Computed values

AgAu14Al [P4/mmm] was studied in DFT-r2SCAN, where its ħω_p equals 6.98 eV, its rms electron group velocity at E_F equals 10.8 ×10⁵ m/s, its ρ·λ equals 11.3 ×10⁻¹⁶ Ω m², its minimum plasma energy ħω_p equals 6.88 eV, its maximum plasma frequency equals 7.03 eV and its best-axis ρλ equals 11.3 ×10⁻¹⁶ Ω m².
Within r2SCAN+rVV10, Rb2HfSe3 [Cmcm] is found to have a D_calc of 4.84 g/cm^3, a formation energy ΔE_cp relative to the most competing phases of -55 meV/atom and an atomization energy per atom of 4.31 eV/atom.
As2SSe2 [C2/m] was studied in DFT (LDA), where its average volume per atom equals 21.4 Å3/atom.
The (110) surface of MgZn2Te3 [C2221] (17.7 Å film) was studied in DFT-HSE06, where its surface ionization potential (IP) equals 6.15 eV.
Within DFT-HSE06, WRh3 [I4/mmm] is found to have a calculated band gap of 0.00 eV.
Co3PtNi2 [I41/amd] (+1.2% biaxial strain parallel to (001)) was studied in DFT-PBEsol, where its magnetic moment per atom equals 1.14 Bohr magnetons per atom.
K2SrCdBiSb [Pmc21] was studied in r2SCAN + SOC, where its valence-band spin-splitting energy equals 63 meV, its k-linear spin-splitting coefficient of the valence band equals 2.9 eV Å, its SOC-induced conduction-band spin splitting equals 56 meV and its linear spin-splitting coefficient of the conduction band equals 3.1 eV Å.
Within DFT-r2SCAN, Cs3AuGe4 [Pmmn] is found to have a compression modulus of 18 GPa.
Within DFT-HSE06, C20H18N4O12S2 [P-1] is found to have a calculated lowest direct bandgap of 3.46 eV and a bandgap calculated with spin–orbit coupling (SOC) of 3.46 eV.
Within DFT-r2SCAN, AcFeCoSi2 [I-4m2] is found to have a magnitude of the Fe spin magnetic moment with spin-orbit coupling of 1.93 μB and a magnitude of the Co spin magnetic moment with spin-orbit coupling of 1.03 μB.
Within PBEsol+DMFT at 600 K with a fixed double counting, paramagnetic, TbCoSn2 [P21/m] (remark: 4f levels left out; 4f moments left out) is found to have a DMFT gap in the paramagnetic phase of 0.0 eV, a DMFT mass enhancement of 1.26, a linear specific-heat coefficient γ (DMFT, per f.u.) of 7.0 mJ/(mol K²), a highest DMFT-calculated instantaneous local moment along the quantization axis of 1.39 μB and a largest long-lived local moment along one axis in paramagnetic DMFT of 0.19 μB.
CaBiO3 [R3] was studied in DFT-r2SCAN, where its K/G equals 2.19, its v_l equals 4.87 km s⁻¹, its transverse speed of sound equals 2.59 km s⁻¹, its Debye sound velocity v_D equals 2.90 km s⁻¹, its Debye temperature (Θ_D) equals 351 K and its minimum lattice thermal conductivity equals 0.93 W m⁻¹ K⁻¹.